CsSc₃In₂Se₆ (P-1); r²SCAN; volume: 29.3 Å³ per atom
Ti₂Mg (C2/m); HSEsol; volume: 18.3 Å³ per atom
Nb₄MoIr₅ (P4/mmm); r²SCAN; volume: 15.6 Å³ per atom
NiVO₄ (Cmcm); HSE06; volume: 11.1 Å³ per atom
AgSnCl₃ (P1); WC; volume: 30.2 Å³ per atom
Zr3Ti6CN2 (C2/m), +0.8% biaxial strain in the (001) plane; PBEsol; volume: 15.1 Å³ per atom
MgLaNS (P4/mmm); PET-OMat-S+D3(BJ) (machine-learned potential); volume: 18.6 Å³ per atom
NaGaSi (P6₃/mmc); r2SCAN+D3(BJ); volume: 21.9 Å³ per atom